Formula, Space group, System, Method, Remark, Result
B19 PtV, -, -0.8% uniaxial strain along [010], MEAM (force field), without LO-TO splitting, top zone-centre optical mode 309 cm^-1
aluminum tungsten oxide (Al2WO6), P4_2/mnm, 1s core orbital of oxygen, hybrid DFT (HSE06), -, binding energy relative to the valence band maximum 527.45 eV
cerium palladium phosphide (CePd2P2), I4/mmm, -, DFT (r2SCAN), -, Ce 5d projected DOS at the Fermi level (states/eV per Ce atom) 0.30; Ce 4f projected DOS at the Fermi level (states/eV per Ce atom) 0.57; Pd 4d projected DOS at the Fermi level (states/eV per Pd atom) 0.16; P 3p projected DOS at the Fermi level (states/eV per P atom) 0.18
cesium silver tantalum sulfide (Cs2AgTaS4), Fddd, n-type carriers, HSE06 + spin-orbit coupling, -, S at carrier concentration 1e+18 cm⁻³ and T = 300 K -607 μV/K; S at carrier concentration 1e+19 cm⁻³ and T = 300 K -410 μV/K; S at carrier concentration 1e+20 cm⁻³ and T = 300 K -224 μV/K; S at carrier concentration 1e+21 cm⁻³ and T = 300 K -76 μV/K
Li2ZrCl6, P-31c, -, hybrid DFT (HSE06), -, theoretical lowest direct bandgap 4.93 eV; theoretical Eg (with SOC) 4.81 eV
rutile O2Sn, P4_2/mnm, complex of F on the O site and an O vacancy, hybrid DFT (HSE06), -, metastable (3+/2+) charge transition level above the VBM 2.12 eV; metastable (3+/2+) charge transition level below the CBM 0.72 eV; metastable (2+/+) charge transition level above the VBM 1.84 eV; metastable (2+/+) charge transition level below the CBM 1.00 eV
Pd-Au-Zn compound PdAuZn4, C2/m, -, DFT (r2SCAN), -, spectral position of the reflectivity minimum 400 nm; reflectivity at the dip wavelength 51 %
Sc2LiCu2, I4/mmm, -, DFT (PBEsol), -, minimum optical phonon frequency ω_min at the Γ point (imaginary modes negative) 108.9 cm^-1
AlC2GeMo4, P-6m2, -, DFT (r2SCAN), -, electronic density of states near the Fermi level (within about 0.2 eV) 0.540 states/eV per atom; G_VRH 104.9 GPa; modulus of elasticity (Hill average) 269.7 GPa; elastic modulus C11 321.7 GPa; elastic modulus C12 110.3 GPa; elastic modulus C13 171.6 GPa
Cs2KLa3Se6, C2/m, -, HISS+SOC, -, theoretical energy band gap 3.12 eV
CoZrF6, R-3, -, DFT (PBEsol), without LO-TO splitting, top zone-centre optical mode 642 cm^-1
indium aluminum nitride (InAlN2), Pmc2_1, -, DFT (r2SCAN), -, "peak electromechanical coupling k² of the shear thickness mode 5.6 %; largest effective transverse piezoelectric coefficient of a clamped film 0.99 C m⁻²; maximum harvesting FOM (e31,f)²/(ε_0ε_r) 9.7 GPa"
Ba2NbS2Se2, I4/mmm, -, hybrid DFT (HSE06), -, electronic density of states near the Fermi level (within about 0.2 eV) 0.439 states/eV per atom
Mg-Fe-Pd compound MgFePd6, P4/mmm, -, DFT (PBEsol), -, average volume per atom 14.4 Å³/atom
GaSe2Te, P1, -, r²SCAN+rVV10, -, theoretical energy band gap 0.88 eV
Bi2Ir2O7 pyrochlore, -, -, DFT (r2SCAN), -, photon-energy span of the hyperbolic band 0.00 eV; chroma 19; red–green coordinate a* -1; colour coordinate b* -19; minimum plasma energy over polarizations 2.72 eV; middle principal plasma frequency normalised by the highest 1
copper oxide (Cu7O3), P2/m, -, DFT (r2SCAN), -, maximum local moment m_max 0.58 Bohr magnetons; magnetization 0.00 T; abs((N_↑ − N_↓)/(N_↑ + N_↓)) at EF 0.00 %; ferromagnetic stabilization energy relative to the lowest competing magnetic order -39 meV per magnetic atom
Hg3S4Te2Zn3, Cm, -, Stillinger-Weber (force field), -, Debye temperature from elastic constants 232.0 K
Ge2STe, P2_1/m, -, DFT (r2SCAN), -, E_hull 106 meV atom⁻¹; cohesion energy 3.32 eV per atom; density 5.01 g/cc; formation energy E_f calculated with spin–orbit coupling (SOC) -0.073 eV per atom
monoclinic ZrO2, P21/c, C on O's site next to Y on Zr's site, hybrid DFT (HSE06), -, metastable (-/2-) charge transition level above the VBM 3.44 eV; metastable (-/2-) charge transition level below the CBM 1.77 eV; metastable (2-/3-) charge transition level above the VBM 3.30 eV; metastable (2-/3-) charge transition level below the CBM 1.91 eV
C2NTi3, Immm, -, DFT (r2SCAN), -, lowest principal value of ρe-ph at 300 K from r2SCAN with any correction for spin-orbit interaction 12.28 μΩ cm
theta-Al2O3, -, complex of F on the O site and F on the O site, hybrid DFT (HSE06), -, metastable (2+/+) charge transition level above the VBM 5.78 eV; metastable (2+/+) charge transition level below the CBM 0.79 eV; metastable (+/0) charge transition level above the VBM 4.82 eV; metastable (+/0) charge transition level below the CBM 1.75 eV
C10H13NO5, P-1, -, r²SCAN+rVV10, -, conduction-band effective mass 8.20 m0
rubidium yttrium oxide (RbYO2), R-3m, "(0001) surface plane, terminated by half a plane of Rb over O, from the bulk band edges", hybrid DFT (HSE06), "The ionisation energy lies outside the usual range, so it may be wrong", surface ionization potential (IP) 2.20 eV
barium calcium palladium oxide (BaCaPd2O6), Amm2, -, DFT (PBEsol), without LO-TO splitting, top zone-centre optical mode 629 cm^-1
olivine GeLiO4Sc, -, -, DFT (r2SCAN), -, shear modulus G 62.7 GPa; elastic modulus (E) 157 GPa; Poisson's ratio ν 0.25; density 3.95 g/cc; bulk modulus of elasticity 104 GPa; universal elastic anisotropy (AU) 0.09
copper magnesium oxide (Cu2MgO4), I4_1/amd, -, r²SCAN+U, -, shear modulus G 28 GPa; elastic modulus (E) 77 GPa
RbCsI2O6, Pm, -, DFT (PBEsol), -, minimum optical phonon frequency ω_min at the Γ point (imaginary modes negative) 44.82 cm^-1; average electronic part of the relative permittivity 3.792; static refractive index n(0) averaged over directions 1.947
calcium indium nitride (Ca7In3N2), Cmmm, -, DFT (r2SCAN), -, worst-axis ρ0λ 42.5 ×10⁻¹⁶ Ω m²
MnNb3O24P6, P1, -, r²SCAN+U, -, bulk elastic modulus 61 GPa
cobalt ruthenium phosphide (CoRuP4), P2/m, -, DFT (r2SCAN), -, elastic stiffness C46 -9.9 GPa
Zr-Pt-Ga compound ZrPt2Ga, P6_3/mmc, -, DFT (r2SCAN), -, density 13.29 g/cc; nearest-neighbor distance averaged over all atoms 2.654 Å; lattice constant a 4.288 Å; unit-cell parameter c 8.648 Å; average of the 8 shortest interatomic distances from the Zr site 2.864 Å